Computed values

NbPt [P4/mmm]
functional: MS2
conventional cell volume (2 atoms): 31.73 Å³

AgZnSr [#187]
functional: LDA
conventional cell volume (Z = 1): 70.85 Å³

Sn3Si3Ge8 [#8]
functional: MACE-MPA-0 (machine-learned potential)
conventional cell volume: 693.7 Å³
number of formula units Z: 2
volume per atom: 24.78 Å³

Ga3HgMgAs3Se2 [#8]
functional: r²SCAN+rVV10
conventional cell volume (Z = 2): 486.4 Å³

Sr2SiS4 [#11]
functional: r²SCAN+rVV10
conventional cell volume: 337.7 Å³
number of atoms in the cell: 14

Nb2SnPbS4 [#164]
functional: r²SCAN+rVV10
conventional cell volume: 341.9 Å³
number of formula units Z: 2
volume per atom: 21.37 Å³

Ti2CCl2 MXene
functional: HSE06+D3(BJ)
conventional cell volume (Z = 1): 73.02 Å³

Hf3ScC2Se2 [#156]
functional: r2SCAN
conventional cell volume (8 atoms): 127.3 Å³

Mg3SeTe2 [#187]
functional: MACE-MPA-0 (machine-learned potential)
conventional cell volume (Z = 1): 149.9 Å³

rock-salt magnesium sulphide [#225]
functional: PBE
conventional cell volume (Z = 4): 145.8 Å³
volume per atom: 18.23 Å³

FeMnY2O6 [#14]
functional: r²SCAN+U
conventional cell volume (20 atoms): 226.4 Å³

Au3SBr [#160]
functional: r²SCAN+rVV10
conventional cell volume (hexagonal axes, 15 atoms): 373.8 Å³

FrRuS2 [Immm]
functional: r²SCAN+rVV10
conventional cell volume (Z = 4): 466.6 Å³

Ta2GeC [#194]
functional: vdW-DF2
conventional cell volume (8 atoms): 122.3 Å³

body-centered tetragonal niobium(IV) oxide [#88]
functional: RPBE
conventional cell volume (Z = 32): 1173 Å³
volume per atom: 12.22 Å³

TiPtNiAl3 [Amm2]
functional: EAM (force field)
remark: doubtful: it relaxed to a cell whose proportions differ from the given one's by over 8%
conventional cell volume (Z = 2): 182.4 Å³

NbMo3Se8 [#25]
functional: GFN1-xTB (tight binding)
conventional cell volume: 230.7 Å³
number of formula units Z: 1

MoPt3 [I4/mmm]
functional: optB86b-vdW
conventional cell volume: 121.8 Å³
number of formula units Z: 2

Al4NAsSb2 [R3m]
functional: LDA
conventional cell volume (hexagonal axes, 24 atoms): 528.1 Å³

Ag2Y2Te [#187]
functional: MACE-MPA-0 (machine-learned potential)
conventional cell volume (5 atoms): 134.7 Å³
volume per atom: 26.93 Å³

Mn2O5P [#15]
functional: HSE06
conventional cell volume (32 atoms): 367.7 Å³
volume per atom: 11.49 Å³

In2Ti6O [#12]
functional: r2SCAN
conventional cell volume (18 atoms): 293.2 Å³

Zr4Cd [C2/m]
functional: PET-OMat-S (machine-learned potential)
conventional cell volume: 228.9 Å³
number of formula units Z: 2

Fe2Ag2SeTe3 [#5]
functional: HSE06
remark: not the ground state
conventional cell volume: 463.9 Å³
number of formula units Z: 2

VPS4 [#2]
functional: r²SCAN+rVV10
conventional cell volume (12 atoms): 242.6 Å³

Mg3CTe [#221]
functional: revTPSS
conventional cell volume: 90.16 Å³
number of formula units Z: 1
volume per atom: 18.03 Å³

Ca10As2S7 [#14]
functional: r2SCAN
conventional cell volume: 1867 Å³
number of atoms in the cell: 76
volume per atom: 24.56 Å³

PtSc2 [#62]
functional: r2SCAN
conventional cell volume (12 atoms): 244.2 Å³

Sn2AgNi3Sb [#8]
functional: PBEsol
conventional cell volume: 236.4 Å³
number of atoms in the cell: 14
volume per atom: 16.89 Å³

Nb2Ba4O9 [#176]
functional: HSE06
conventional cell volume (Z = 2): 527.6 Å³

CSi3 [#166]
functional: PBEsol
conventional cell volume (hexagonal axes, Z = 3): 184.7 Å³

Ti3TaSi3Ge [#6]
functional: r2SCAN
conventional cell volume: 120.9 Å³
number of atoms in the cell: 8